DFT results

Compound & Space group & Theory & Result \\
\hline
MnAg$_5$Te$_6$ & C2/m & r²SCAN+rVV10 & conventional cell volume 582.5 Å³; number of atoms in the cell 24 \\
AlLa & Pm-3m & r2SCAN meta-GGA & conventional cell volume (2 atoms) 55.38 Å³ \\
Zn$_2$Au$_2$Ba$_3$As$_4$ & P-3m1 & GGA-PBEsol & conventional cell volume 279.1 Å³; number of atoms in the cell 11 \\
YRuIr & Imma & PET-OMAD-S (machine-learned potential) & conventional cell volume (12 atoms) 207.8 Å³ \\
orthorhombic tridymite (SiO2) & C2221 & MACE-MPA-0 (machine-learned potential) & conventional cell volume (Z = 8) 379.2 Å³ \\
Rb$_4$PCl & P-6m2 & GGA-PBEsol & conventional cell volume 209.6 Å³; number of formula units Z 1 \\
Sb$_3$AsTe$_3$ & R3m & r²SCAN+rVV10 & conventional cell volume (hexagonal axes) 636.9 Å³; number of formula units Z 3 \\
Fe$_7$CoB$_4$ & Amm2 & GGA-PBEsol & conventional cell volume 205.9 Å³; number of atoms in the cell 24 \\
1T-HfSe$_2$ & P-3m1 & PET-OMAD-S+D3(BJ) (machine-learned potential) & conventional cell volume (3 atoms) 67.57 Å³ \\
Cs2TlBiO4 & I-4 & r2SCAN meta-GGA & conventional cell volume 377.6 Å³; number of formula units Z 2 \\
AgNa$_2$As & Cmcm & r2SCAN meta-GGA & conventional cell volume (16 atoms) 363.2 Å³ \\
Sn$_2$Hf$_5$Te$_4$S$_8$ & C2/m & r²SCAN+rVV10 & conventional cell volume 1020 Å³; number of formula units Z 2; volume per atom 26.83 Å³ \\
InNdO$_3$ & Pnma & r2SCAN meta-GGA & conventional cell volume (20 atoms) 273.6 Å³ \\
WSrS$_4$ & I4$_1$/a & r2SCAN meta-GGA & conventional cell volume (24 atoms) 634.9 Å³ \\
Sc$_2$HCl$_2$ & C2/m & r2SCAN meta-GGA & conventional cell volume (20 atoms) 382.2 Å³ \\
BiNb$_2$S$_6$ & C2/m & PET-MAD-S 1.6 (machine-learned potential) & conventional cell volume 431.0 Å³; number of formula units Z 2 \\
SnInSe & R-3m & r²SCAN+rVV10 & conventional cell volume (hexagonal axes, 18 atoms) 568.6 Å³; volume per atom 31.59 Å³ \\
Cu$_2$Sb & P4/nmm & GGA-PBEsol & conventional cell volume 94.86 Å³; number of formula units Z 2 \\
CaSr$_7$As$_4$ & C2/m & SCAN+rVV10 & conventional cell volume 763.2 Å³; number of formula units Z 2 \\
Ga4NP2As & P-4m2 & r2SCAN meta-GGA & conventional cell volume 146.0 Å³; number of formula units Z 1 \\
CrV$_4$ & R-3m & HSE06 hybrid DFT & conventional cell volume (hexagonal axes) 188.9 Å³; number of atoms in the cell 15; volume per atom 12.59 Å³ \\
La$_2$Mg & I4/mmm & GGA-PBEsol & conventional cell volume (Z = 2) 188.0 Å³; volume per atom 31.33 Å³ \\
Sr$_8$Ag$_7$CuAs$_8$O$_{32}$ & Cmm2 & r²SCANh & conventional cell volume 1682 Å³; number of atoms in the cell 112 \\
rhombohedral MoB$_2$ & - & r2SCAN meta-GGA & conventional cell volume (hexagonal axes) 164.2 Å³; number of atoms in the cell 18 \\
SnVN2F2 & Pm & PET-OMat-S (machine-learned potential) & conventional cell volume 73.87 Å³; number of atoms in the cell 6; volume per atom 12.31 Å³ \\
Ca2LaTaO6 & C2/m & GGA-PBEsol & conventional cell volume 282.0 Å³; number of formula units Z 2; volume per atom 14.10 Å³ \\
TaSr$_2$N$_3$ & C2/c & r2SCAN meta-GGA & conventional cell volume (Z = 8) 853.2 Å³ \\
AuNaTe$_4$ & P2$_1$/c & r²SCAN+rVV10 & conventional cell volume (Z = 2) 372.2 Å³ \\
RuNi & P4/mmm & GGA-PBEsol & conventional cell volume (Z = 1) 23.81 Å³; volume per atom 11.90 Å³ \\
AgRbSe & P4/nmm & r2SCAN meta-GGA & conventional cell volume (Z = 2) 169.6 Å³ \\
ZnMoN2 & P63mc & r2SCAN meta-GGA & conventional cell volume (Z = 2) 84.40 Å³ \\
KAlO2 & I-42d & r2SCAN meta-GGA & conventional cell volume 230.2 Å³; number of atoms in the cell 16; volume per atom 14.39 Å³ \\